Simulation summary

When monoclinic BeCsSbTe3 (#11) is calculated with r2SCAN+rVV10, the volume of the unit cell (Z = 2) is 433.2 Å³ and the volume per atom is 36.10 Å³.

We ran CHGNet 0.3.0 (machine-learned potential) on rhombohedral CoNi (#166) and found that its unit cell volume (hexagonal axes) is 64.87 Å³ and its number of formula units Z is 3.

When orthorhombic O4SbTa (#65) is calculated with MACE-MPA-0 (machine-learned potential), the unit-cell volume (Z = 2) is 169.1 Å³.

We ran MACE-MPA-0 (machine-learned potential) on tetragonal AlNaO4V (#82) and found that its volume of the unit cell is 216.6 Å³ and its number of formula units Z is 2.